| compound | symmetry | functional | result |
|---|---|---|---|
| CuAu-ordered CuAlSe2 | - | HSE06+D3 | unit cell volume 83.72 Å³; number of atoms in the cell 4 |
| rhombohedral BiAlO3 | - | SevenNet-l3i5 (machine-learned potential) | unit cell volume (hexagonal axes, 30 atoms) 340.4 Å³ |
| CrSi2-type WAl2 | - | HSE | unit cell volume 136.7 Å³; number of formula units Z 3; volume per atom 15.19 Å³ |
| BaAgZnSn2 | I-4m2 | r²SCAN | unit cell volume 264.9 Å³; number of atoms in the cell 10 |
| manganese iron oxide (MnFeO3) | P-1, No. 2 | r2SCAN+U | unit cell volume 102.1 Å³; number of atoms in the cell 10 |
| Pb3ZrHf2O9 | P4/mmm | SevenNet-0 (machine-learned potential) | unit cell volume 218.1 Å³; number of atoms in the cell 15 |
| alpha-NaN3 | - | PET-OMat-S (machine-learned potential) | unit cell volume (8 atoms) 120.9 Å³ |
| barium hafnium tin oxide (Ba8HfSn7O24) | Pm-3m, No. 221 | r²SCAN | unit cell volume 566.4 Å³; number of formula units Z 1 |